Simulation summary

Q: What does PET-OMAD-S (machine-learned potential) give for R8 silicon (#148)?
A: The unit cell volume (hexagonal axes, 24 atoms) is 423.1 Å³.

Q: What does LDA give for CsCl2 (C2/m)?
A: The unit cell volume is 410.5 Å³ and the number of atoms in the cell is 12.